* MgNbO$_{6}$Ta [P2$_{1}$2$_{1}$2, No. 18]: r2SCAN constant-volume specific heat (Cv, 298 K) 0.419 J g⁻¹ K⁻¹
* ordered GeSe$_{0.75}$S$_{0.25}$ [P$\bar{1}$, No. 2]: r2SCAN+rVV10 constant-volume specific heat (Cv, 298 K) 0.339 J g⁻¹ K⁻¹
* Ba$_{2}$Bi$_{2}$S$_{5}$ [C2/m, No. 12]: r2SCAN+rVV10 constant-volume specific heat (Cv, 298 K) 0.252 J g⁻¹ K⁻¹
* CuInSTe [Cc, No. 9]: r2SCAN+rVV10 constant-volume specific heat (Cv, 298 K) 0.278 J g⁻¹ K⁻¹
* AuGaHf [F$\bar{4}$3m, No. 216]: r2SCAN constant-volume specific heat (Cv, 298 K) 0.162 J g⁻¹ K⁻¹
* C4H9CuNO3 [P21/c]: r2SCAN+rVV10 constant-volume specific heat (Cv, 298 K) 0.936 J g⁻¹ K⁻¹
* CsF$_{6}$Ga$_{3}$O$_{6}$Se$_{2}$ [P6$_{3}$mc, No. 186]: r2SCAN constant-volume specific heat (Cv, 298 K) 0.499 J g⁻¹ K⁻¹
* CuO$_{7}$P$_{2}$Sr [P2$_{1}$/c, No. 14]: r2SCAN constant-volume specific heat (Cv, 298 K) 0.561 J g⁻¹ K⁻¹
* FLu$_{3}$O$_{12}$Se$_{4}$ [P6$_{3}$, No. 173]: r2SCAN constant-volume specific heat (Cv, 298 K) 0.365 J g⁻¹ K⁻¹
* Cl$_{5}$CsMnTl$_{2}$ [I4/mcm, No. 140]: r2SCAN+U+rVV10 constant-volume specific heat (Cv, 298 K) 0.280 J g⁻¹ K⁻¹
* Br$_{4}$Cs$_{2}$Cu [Pnma, No. 62]: r2SCAN+rVV10 constant-volume specific heat (Cv, 298 K) 0.263 J g⁻¹ K⁻¹